BiMnS2Br in C2/m was studied in r2SCAN and PBEsol+U, where its band center of the strongest IR absorption equals 128 cm^-1, its integrated IR intensity (strongest peak) equals 862 km/mol, its IR intensity summed over all modes equals 2201 km/mol and its wavenumber of the highest-lying longitudinal polar phonon equals 311 cm^-1.
BeSnN2 in Pna2_1 was studied in r2SCAN, where its band center of the strongest IR absorption equals 690 cm^-1, its integrated IR intensity (strongest peak) equals 882 km/mol, its IR intensity summed over all modes equals 4228 km/mol and its wavenumber of the highest-lying longitudinal polar phonon equals 831 cm^-1.
Within r2SCAN, LiDyO2 in P2_1/c is found to have a band center of the strongest IR absorption of 281 cm^-1, an integrated IR intensity (strongest peak) of 607 km/mol, an IR intensity summed over all modes of 2797 km/mol and a wavenumber of the highest-lying longitudinal polar phonon of 709 cm^-1.
SrVO(PO4) in C2/c was studied in r2SCAN+U and HSE06, where its band center of the strongest IR absorption equals 651 cm^-1, its integrated IR intensity (strongest peak) equals 2176 km/mol, its IR intensity summed over all modes equals 8215 km/mol and its wavenumber of the highest-lying longitudinal polar phonon equals 1099 cm^-1.
Within r2SCAN, CaY2HfO6 in R3 is found to have a band center of the strongest IR absorption of 304 cm^-1, an integrated IR intensity (strongest peak) of 2743 km/mol, an IR intensity summed over all modes of 8915 km/mol and a wavenumber of the highest-lying longitudinal polar phonon of 652 cm^-1.
hexagonal barium aluminate in P6_3 was studied in r2SCAN, where its band center of the strongest IR absorption equals 851 cm^-1, its integrated IR intensity (strongest peak) equals 658 km/mol, its IR intensity summed over all modes equals 4281 km/mol and its wavenumber of the highest-lying longitudinal polar phonon equals 944 cm^-1.
Within r2SCAN, Rb2Cd(SeO3)2 in R-3m is found to have a band center of the strongest IR absorption of 722 cm^-1, an integrated IR intensity (strongest peak) of 2953 km/mol, an IR intensity summed over all modes of 4430 km/mol and a wavenumber of the highest-lying longitudinal polar phonon of 814 cm^-1.
Within r2SCAN, Li2BaSiO4 (lithium barium orthosilicate) in P6_3cm is found to have a band center of the strongest IR absorption of 895 cm^-1, an integrated IR intensity (strongest peak) of 1065 km/mol, an IR intensity summed over all modes of 4515 km/mol and a wavenumber of the highest-lying longitudinal polar phonon of 988 cm^-1.